r2SCAN run on NiPt6Sc (space group Fm-3m, No. 225) (remark: the magnetic order is undecided) finished: total magnetic moment = 2.01 μB/formula unit
r2SCAN run on Cu5FePd2 (space group Pbam, No. 55) finished: total magnetic moment per formula unit = 3.77 Bohr magnetons
HSE06+D3 run on HfSSe2 (space group P21/m, No. 11) finished: total magnetic moment = 0.00 μB per formula unit
r2SCAN run on FeGa4 (space group Im-3m, No. 229) finished: net moment = 1.9 μB/formula unit
r2SCAN run on Co2FeNPd (space group P4/mmm, No. 123) finished: total magnetic moment = 6.66 μB per formula unit
PBE+U run on AgCoF5 (space group C2/c) finished: total spin moment = 0.00 μB/formula unit
r2SCAN run on Fe2V5 (space group C2/m, No. 12) finished: magnetic moment per formula unit = 0.00 μB
r2SCAN run on BiCaRh (space group F-43m, No. 216) finished: net magnetic moment = 0.00 μB per formula unit
r2SCAN run on IrNaO5Rb2 (space group Fmm2, No. 42) finished: magnetic moment per formula unit = 0.00 μB
PBEsol run on L21 Co2GaTa finished: total spin moment = 1.90 μB/formula unit
WC run on WCo8 (space group I4/mmm) finished: total spin moment per formula unit = 9.28 μB
r2SCAN run on B2HfTcTi (space group Pmc21, No. 26) finished: magnetic moment per formula unit = 0.00 μB
r2SCAN run on AsLiMn3Te3 (space group R3m, No. 160) (remark: the magnetic order is undecided) finished: total magnetization = 0.00 μB per formula unit
r2SCAN run on Li6Ba6In6NHOF36 (space group P1) finished: magnetic moment = 0.00 μB per formula unit
r2SCAN run on CoIn2La6N (space group P-1, No. 2) finished: total spin moment per formula unit = 0.00 μB
r2SCAN run on Cs2Ge3S12Sc12 (space group C2/m, No. 12) finished: magnetic moment = 0.00 μB/formula unit
r2SCAN+U run on Ni3O8P2 (space group R-3m, No. 166) finished: total magnetic moment = 0.00 μB per formula unit
rev-vdW-DF2 run on Ge2H3I2Cl (space group P1) finished: magnetic moment per formula unit = 0.00 μB
r2SCAN+U run on Fe3GaK4O8 (space group P-4, No. 81) finished: net moment = 0.00 μB/formula unit
r2SCAN run on Fe5Ni2PdPt2 (space group P4/mmm, No. 123) (remark: another spin order may be lower) finished: magnetic moment = 17.38 μB/formula unit
r2SCAN+rVV10 run on Gd2I3N (space group C2/m, No. 12) finished: total magnetic moment per formula unit = 0.00 Bohr magnetons
optB88-vdW run on Ba2Cl2Cu3O4 (space group I4/mmm, No. 139) finished: magnetic moment = 0.80 μB/formula unit
PBE+U run on GdCoSn (space group Pnma) (remark: other calculations of this phase find no net moment) finished: total magnetic moment per formula unit = 7.13 Bohr magnetons
r2SCAN run on HgO5Si2 (space group P21/c, No. 14) finished: magnetic moment = 0.00 μB/formula unit